First-principles data

When CS14 in R-3m (at 6 GPa) is calculated with BEEF-vdW, the lowest Γ-point phonon frequency excluding acoustic modes (imaginary reported as negative) is 37.91 cm⁻¹. When AgTeF6 in Fm-3m is calculated with DFT (PBEsol), the lowest Γ-point phonon frequency excluding acoustic modes (imaginary reported as negative) is 35.79 cm⁻¹. We ran r2SCAN meta-GGA on AlZnTi2 in P4/mmm, no. 123 and found that its single-crystal elastic constant C11 is 165 GPa, its single-crystal elastic constant C12 is 101 GPa, its single-crystal elastic constant C13 is 71.1 GPa, its single-crystal elastic constant C33 is 203 GPa, its single-crystal elastic constant C44 is 110 GPa and its single-crystal elastic constant C66 is 96.5 GPa. We ran r2SCAN meta-GGA on barium digermanate (BaGe2O5) in Cmce, no. 64 and found that its frequency of the highest phonon mode is 890 cm⁻¹, its ⟨ω_ph⟩ is 377 cm⁻¹, its Debye temp. (from avg. phonon frequency) is 724 K, its widest phononic band gap is 28 cm⁻¹, its ZPVE is 70.2 meV atom⁻¹ and its isochoric specific heat capacity (298 K) is 0.410 J g⁻¹ K⁻¹. We ran r²SCAN + SOC on mobile electrons in trihafnium tetranitride (Hf3N4) in C2/m, no. 12 and found that its Seebeck coefficient α for a doping density of 1e+18/cm³ at 300 K is -509 μV/K, its Seebeck coefficient α for a doping density of 1e+19/cm³ at 300 K is -312 μV/K, its Seebeck coefficient α for a doping density of 1e+20/cm³ at 300 K is -130 μV/K and its Seebeck coefficient α for a doping density of 1e+21/cm³ at 300 K is -27 μV/K. We ran DFT (PBEsol) on VHf4C3As2(10-11) surface in P-3m1, no. 164 and found that its workfunction is 4.0 eV. We ran r2SCAN meta-GGA on NbFeAl in Imma and found that its single-crystal elastic constant C11 is 355 GPa, its single-crystal elastic constant C12 is 78.1 GPa, its single-crystal elastic constant C13 is 80.4 GPa, its single-crystal elastic constant C22 is 310 GPa, its single-crystal elastic constant C23 is 98.9 GPa and its single-crystal elastic constant C33 is 284 GPa. When Fm-3m Pt(100) on P4/nmm PrSF(001) is calculated with r²SCAN+rVV10 (remark: this method failed a lab check: work of separation), the ideal work of separation is 2.29 J/m2. We ran HSE06 + SOC on free holes in kesterite copper zinc tin sulphide and found that its maximum S²σ/τ at 300 K is 17 ×10¹⁰ W/(m K² s), its maximum S²σ/τ at 600 K is 46 ×10¹⁰ W/(m K² s) and its maximum S²σ/τ at 900 K is 75 ×10¹⁰ W/(m K² s). When CaMg5As4 in P-3m1 (+1% biaxial strain in the (0001) plane) is calculated with HSE06 hybrid DFT, the m_e* is 0.34 m₀. When Va_P^0 (site 1 of 3) in Al5InP3Sb3 in P3m1, no. 156 (48-atom cell, μ_i = μ_i(pure element)) is calculated with BEEF-vdW (remark: doubtful), the ΔE_f is 2.8 eV. We ran r2SCAN meta-GGA on W4Zn3MgO16 in P2, no. 3 and found that its shear modulus of elasticity is 58.5 GPa, its modulus of elasticity in tension is 156 GPa, its Poisson coefficient is 0.33, its calculated density is 7.66 g/cm^3, its bulk modulus (K) is 156 GPa and its A_U is 0.90. When BaRuVO6 in P312 is calculated with r2SCAN meta-GGA, the hull distance is 83 meV atom⁻¹, the cohesion energy is 5.52 eV atom⁻¹ and the calculated density is 4.94 g/cm^3. When Pt6La2Ge in C2/m, no. 12 is calculated with r2SCAN meta-GGA, the ρλ figure of merit along the worst transport axis is 26.2 ×10⁻¹⁶ Ω m². When the H_i–Zr_Al complex in α-aluminum(III) oxide is calculated with HSE06 hybrid DFT, the metastable E(+2/+1) - E_VBM is 5.41 eV, the metastable E_CBM - E(+2/+1) is 2.70 eV, the metastable E(+1/0) - E_VBM is 3.11 eV and the metastable E_CBM - E(+1/0) is 5.00 eV. We ran r2SCAN meta-GGA on Mg2BiYO6 in R3, no. 146 and found that its spontaneous polarization is 78.5 μC cm⁻², its upper bound on the polarization switching barrier is 122 meV atom⁻¹, its polar double-well depth (upper bound) is 24.3 meV atom⁻¹, its ideal polarisation reversal field (upper limit) is 70.6 MV/cm and its excess energy of the non-polar reference phase over the polar crystal is 24.3 meV atom⁻¹.